DFT results

With EAM (force field), we obtain for hexagonal TaCo3 (space group P6_3/mmc) a unit cell volume of 97.82 Å³ and a number of formula units Z of 2.
With r2SCAN+rVV10, we obtain for Cs2Rb3TlI6 (space group C2/m) a unit cell volume (24 atoms) of 1202 Å³ and a volume per atom of 50.07 Å³.
Calculations on monoclinic K4H4TeSSe2 (space group Cm) with r2SCAN+D3(BJ)-ATM+SOC yield a unit cell volume (24 atoms) of 619.2 Å³.
With HSE06, we obtain for monoclinic lithium carbonate (Li2CO3) (space group Cm) a unit cell volume (Z = 2) of 113.3 Å³.
Calculations on zinc-blende CdTe (space group F-43m) with PET-MAD-S 1.6+D3(BJ) (machine-learned potential) yield a unit cell volume (Z = 4) of 276.1 Å³ and a volume per atom of 34.51 Å³.
With PBEsol, we obtain for bixbyite gallium(III) oxide a unit cell volume of 803.3 Å³, a number of formula units Z of 16 and a volume per atom of 10.04 Å³.
With r2SCAN, we obtain for cubic Zr2MnOs (space group Fm-3m) a unit cell volume of 287.4 Å³, a number of formula units Z of 4 and a volume per atom of 17.96 Å³.
Calculations on tetragonal Sc2NbSi2 (space group P4/mbm) with HSE12 yield a unit cell volume of 178.8 Å³ and a number of atoms in the cell of 10.
Calculations on orthorhombic La3LuSe6 (space group Pnnm) with optB88-vdW yield a unit cell volume (Z = 4) of 1095 Å³ and a volume per atom of 27.37 Å³.
With r2SCAN, we obtain for trigonal ZrTa5C4 (space group P3m1) a unit cell volume (10 atoms) of 136.2 Å³.
Calculations on tetragonal FeNi4 (space group I4/m) with TM yield a unit cell volume (10 atoms) of 106.3 Å³.
With r2SCAN, we obtain for monoclinic KFe10GaGe2As2 (space group Pm) a unit cell volume (16 atoms) of 243.5 Å³ and a volume per atom of 15.22 Å³.
Calculations on orthorhombic Sc6Ru3Rh2 (space group Immm) with HSE06 yield a unit cell volume of 387.6 Å³, a number of atoms in the cell of 22 and a volume per atom of 17.62 Å³.
Calculations on K2OsO2Br3Cl (space group Fmm2) with HSE06 yield a unit cell volume (36 atoms) of 1003 Å³.
With PBEsol, we obtain for orthorhombic RuNiPt4 (space group Amm2) a unit cell volume of 169.6 Å³, a number of atoms in the cell of 12 and a volume per atom of 14.13 Å³.
With r2SCAN+rVV10, we obtain for La2PbTe (space group P4/mmm) a unit cell volume of 139.8 Å³, a number of atoms in the cell of 4 and a volume per atom of 34.94 Å³.